Simulation summary

Compound	Space group	Theory	Result
Ru2AlGa3	C2	PET-OMat-S+D3(BJ) (machine-learned potential)	Hill shear modulus 87.05 GPa; Young's modulus (Voigt–Reuss–Hill average) 223.5 GPa; maximum zone-centre vibrational frequency of the computational cell 372.1 cm-1; formation energy referenced to the Fddd phases of RuAl$_2$ and RuGa$_2$ -2.938 meV per atom; Poisson's ratio (Voigt–Reuss–Hill average) 0.284; polycrystalline longitudinal sound velocity 5.742 km/s
VMoSi$_3$Ge	Cm, no. 8	DFT-PBEsol	formation energy per atom -0.47 eV per atom
SrCdBiF	P4/nmm, no. 129	r²SCAN+rVV10	electron effective mass m$_n$* (density of states) 0.16 m₀; effective density of states in the conduction band at room temperature 1.6e+18 cm⁻³; energy separation to the next conduction band 0.04 eV; hole effective mass m$_h$* 0.39 m₀; m$_{dh}$* 3.6 m₀; effective valence band density of states (300 K) 1.7e+20 cm⁻³
C7H9NO2	P-1	r²SCAN+rVV10	electric field gradient V$_{zz}$ at N -7.88 ×10²¹ V/m²; (V$_{xx}$ − V$_{yy}$)/V$_{zz}$ at the N site 0.12; magnitude of the N quadrupole coupling constant 3.90 MHz; maximum nitrogen nuclear quadrupole resonance (NQR) frequency 3.04 MHz
K2CdZnAs2	Ibam	r²SCAN + spin-orbit coupling	energy separation of the spin-split valence bands 0.00 meV; valence-band spin-splitting strength α$_v$ 0.00 eV Å; magnitude of the conduction-band spin splitting 0.00 meV; SOC-induced spin-splitting parameter α (conduction band) 0.00 eV Å
Sc$_4$Ga$_3$Sn	Imm2, no. 44	DFT-r2SCAN	⟨q$_{Bader}$⟩(Sc) 1.48 e; ⟨q$_{Bader}$⟩(Ga) -1.46 e; ⟨q$_{Bader}$⟩(Sn) -1.56 e
YNbON$_2$	Pmc2$_1$, no. 26	DFT-r2SCAN	volume per atom 13.0 Å³ per atom
Heusler Co2HfSn	Fm-3m	r²SCAN + spin-orbit coupling	Co orbital moment for magnetization along the a axis 0.052 μ_B; Hf orbital moment for magnetization along the a axis -0.008 μ_B